| Crystal | Space group | Case | Theory | Result |
|---|---|---|---|---|
| W$_9$V$_2$Nb | Immm | - | PBEsol | average volume per atom 15 Å³/atom |
| SnCaCl$_6$ | R$\bar{3}$ | - | PBEsol | average volume per atom 26 Å³/atom |
| SrAg2SnSe3S | P1 | (1-11) surface, ending in SeS over SrAg2Sn, from the bulk band edges | HSE06 | surface ionization energy 5.2 eV |
| Ti$_2$RbCl$_6$ | C2/m | - | r²SCAN+SOC | magnetic polarization J (spin only) 0.14 T |